Computed values

[r²SCAN+rVV10 with HSE06 band edges] Ibam SiSe2(100)/Pmn2_1 Cu2ZnSiS4(110) interface: valence band offset ΔEv (positive if lower in Cu2ZnSiS4) = -0.90 eV, conduction band offset ΔEc (positive if lower in Cu2ZnSiS4) = -0.94 eV
[r²SCAN+rVV10 with HSE06 band edges] R3m BaTiO3(11-20)/R-3m SmSI(0001) interface (remark: 4f levels left out): valence band offset ΔEv (positive if lower in SmSI) = -0.34 eV, conduction band offset ΔEc (positive if lower in SmSI) = 0.15 eV
[r²SCAN+rVV10 with HSE06 band edges] Pnma LaBO3(101)/I4/mmm Ca4Sb2O(001) interface: valence band offset ΔEv (positive if lower in Ca4Sb2O) = -4.37 eV, conduction band offset ΔEc (positive if lower in Ca4Sb2O) = 1.00 eV
[r²SCAN+rVV10 with HSE06 band edges] Fm-3m CaF2(111)/R-3 SbI3(0001) interface: valence band offset ΔEv (positive if lower in SbI3) = -3.57 eV, conduction band offset ΔEc (positive if lower in SbI3) = 3.73 eV
[r²SCAN+rVV10 with HSE06 band edges] Pnma LaLuO3(100)/C2/m Al2O3(100) interface: valence band offset ΔEv (positive if lower in Al2O3) = 0.359 eV, conduction band offset ΔEc (positive if lower in Al2O3) = 0.277 eV
[DFT-HSE06] I-42d MgSiAs2(101) on I-42d ZnSnP2(101), fit 2 (remark: not checked against measurements): valence band offset ΔEv (positive if lower in ZnSnP2) = -0.10 eV, conduction band offset ΔEc (positive if lower in ZnSnP2) = -0.07 eV
[r²SCAN+rVV10 with HSE06 band edges] P4/nmm SrHCl(001)/F-43m InP(100) interface: valence band offset ΔEv (positive if lower in InP) = -1.96 eV, conduction band offset ΔEc (positive if lower in InP) = 1.70 eV
[r²SCAN+rVV10 with HSE06 band edges] F-43m SiGe(110)/P2_13 OsSi(110) interface: valence band offset ΔEv (positive if lower in OsSi) = -0.254 eV, conduction band offset ΔEc (positive if lower in OsSi) = -0.0396 eV
[r²SCAN+rVV10 with HSE06 band edges] F-43m GaAs(110)/P2_1/m In6S7(100) interface: valence band offset ΔEv (positive if lower in In6S7) = -0.260 eV, conduction band offset ΔEc (positive if lower in In6S7) = 0.341 eV
[r²SCAN+rVV10 with HSE06 band edges] F-43m LuNiSb(110)/P6_3/mmc BN(0001) interface: valence band offset ΔEv (positive if lower in BN) = 3.70 eV, conduction band offset ΔEc (positive if lower in BN) = -1.47 eV
[r²SCAN+rVV10 with HSE06 band edges] F-43m CdS(110)/F-43m ThNiSn(110) interface: valence band offset ΔEv (positive if lower in ThNiSn) = -1.83 eV, conduction band offset ΔEc (positive if lower in ThNiSn) = 0.05 eV
[r²SCAN+rVV10 with HSE06 band edges] P3_221 SiO2(10-10)/Cmc2_1 Mg2PN3(100) interface: valence band offset ΔEv (positive if lower in Mg2PN3) = -3.43 eV, conduction band offset ΔEc (positive if lower in Mg2PN3) = -0.72 eV
[r²SCAN+rVV10 with HSE06 band edges] P4_2/mnm ZnF2(100)/Fm-3m RbCl(100) interface: valence band offset ΔEv (positive if lower in RbCl) = -0.975 eV, conduction band offset ΔEc (positive if lower in RbCl) = -1.11 eV
[r²SCAN+rVV10 with HSE06 band edges] I-42d MgGeAs2(001)/Pnma SrHfO3(010) interface: valence band offset ΔEv (positive if lower in SrHfO3) = 2.98 eV, conduction band offset ΔEc (positive if lower in SrHfO3) = -1.25 eV
[r²SCAN+rVV10 with HSE06 band edges] Fddd SrN6(113) on I-42d CuGaSe2(101): valence band offset ΔEv (positive if lower in CuGaSe2) = -2.01 eV, conduction band offset ΔEc (positive if lower in CuGaSe2) = 1.54 eV
[DFT-HSE06] F-43m AlP(110)/P-4m2 Ga2AsP(100) [zincblende (110)] interface (remark: not checked against measurements): valence band offset ΔEv (positive if lower in Ga2AsP) = -0.99 eV, conduction band offset ΔEc (positive if lower in Ga2AsP) = -0.49 eV